First-principles data

Calculations on Mn2Al (I4/mmm) with r2SCAN yield a net magnetic moment of 0.00 μB/formula unit.
Calculations on NbFe4Au (F-43m) with HISS yield a magnetic moment per formula unit of 9.95 μB.
With r2SCAN, we obtain for hexagonal VSi2 (remark: the magnetic order is undecided) a total magnetic moment of 0.19 μB/formula unit.
Calculations on C15 LuFe2 (Fd-3m) with r2SCAN+rVV10 yield a net magnetic moment per formula unit of 3.7 μB.
With r2SCAN, we obtain for behierite (TaBO4) a total spin moment of 0.00 μB/formula unit.
Calculations on Na2PuCl6 (C2/m) with PBEsol+SOC (remark: another spin order may be lower) yield a magnetic moment of 3.66 μB per formula unit.
With HSE06, we obtain for Li3TaO4 (P2/c) a magnetic moment of 0.00 μB per formula unit.
Calculations on Nb3Se8I4 (P2/m) with r2SCAN+rVV10 yield a total spin moment per formula unit of 0.00 μB.
With r2SCAN+rVV10, we obtain for TiSnO4 (P2_1/c) a magnetic moment per formula unit of 0.00 μB.
With PBEsol, we obtain for PuCo3 (R-3m) (remark: doubtful; another spin order may be lower) a net magnetic moment per formula unit of 1.67 μB.
With r2SCAN, we obtain for Sr2MgGe2 (P4/mbm) a magnetic moment per formula unit of 0.46 μB.
With r2SCAN, we obtain for TlTaF6 (R-3m) a magnetic moment of 0.00 μB per formula unit.
With r2SCAN+rVV10, we obtain for KSrDyWO6 (F-43m) (remark: 4f moments left out) a net moment of 0.00 μB per formula unit.
With r2SCAN+rVV10, we obtain for BaGa4Te5 (C2/m) a magnetic moment of 0.00 μB/formula unit.
Calculations on CrFeRh4Ge2 (R-3m) with PBE (remark: another spin order may be lower) yield a total spin moment per formula unit of 7.91 μB.
Calculations on Zr8Co7Bi8 (F-43m) with r2SCAN yield a net moment of 0.00 μB per formula unit.